Calculated properties

| formula | symmetry | theory | remark | result |
|---|---|---|---|---|
| Ba2NiF6 | P-3m1 | r2SCAN+U+rVV10 | the magnetic order is undecided | magnetic moment 0.00 μB per formula unit |
| NaCl-type NpO | - | DFT (r2SCAN) | - | total spin moment per formula unit 0.00 μB |
| CoFe | No. 166 | DFT (PBE) | - | total magnetic moment per formula unit 4.14 μB |
| AlNiRh2 | No. 225 | r2SCAN+SOC | - | magnetic moment 2.04 μB per formula unit |
| Cl3KMn | No. 11 | HISS | not the ground state | magnetic moment per formula unit 5.0 μB |
| As2CoSc6 | No. 189 | DFT (r2SCAN) | - | net magnetic moment 3.61 μB per formula unit |
| Au5GeO4 | No. 14 | hybrid DFT (HSE06) | - | total spin moment 0.00 μB/formula unit |
| Br6PtTe2 | No. 2 | r2SCAN+rVV10 | - | net magnetic moment 0.00 μB/formula unit |
| C4Ti3V3 | No. 156 | hybrid DFT (HSE06) | another spin order may be lower | total magnetic moment 1.38 μB per formula unit |
| Ba2ScGaO5 | P63/mmc | DFT (r2SCAN) | - | magnetic moment 0.00 μB/formula unit |
| Gd6O12Te | No. 148 | PBEsol+U | other calculations of this phase find no net moment | net magnetic moment 42.00 μB per formula unit |
| B4ScY | No. 191 | DFT (r2SCAN) | - | net moment per formula unit 0.00 μB |
| SiTi3 | No. 223 | DFT (LDA) | - | total spin moment 0.00 μB per formula unit |
| Al2O7Si2 | No. 12 | DFT (r2SCAN) | - | magnetic moment per formula unit 0.00 μB |
| Mg3Mo2N9Ti4 | No. 88 | DFT (r2SCAN) | - | magnetic moment 0.00 μB/formula unit |
| HfFe6Ge4Si2 | P6/mmm | DFT (r2SCAN) | - | net magnetic moment 0.00 μB per formula unit |